{"formula": "Ti₄Cu₂O", "sg": "Fd3̄m, cubic", "xc": "r2SCAN meta-GGA", "mean linear thermal expansivity at 100 K [10⁻⁶/K]": 4.0, "mean linear thermal expansivity at 200 K [10⁻⁶/K]": 7.4, "mean linear thermal expansivity at 300 K [10⁻⁶/K]": 8.7, "mean linear thermal expansivity at 400 K [10⁻⁶/K]": 9.2, "mean linear thermal expansivity at 500 K [10⁻⁶/K]": 9.5, "mean linear thermal expansivity at 700 K [10⁻⁶/K]": 9.8}